With r2SCANh, we obtain for LiZn5V5O17(SO4) (P1, #1) a calculated E_gap of 3.59 eV.
With r2SCAN+U, we obtain for SrMg14MnO16 (Pmmm, #47) a magnetization M of 0.00 μB/atom.